Computed values

According to r²SCAN, YbCoC2 (Amm2) has an avg. Im ε_inter for λ from 800 to 2500 nm of 21.